[r²SCAN+U] YCoMnF₇ (Pna2₁): cell volume per atom = 12.5 Å³/atom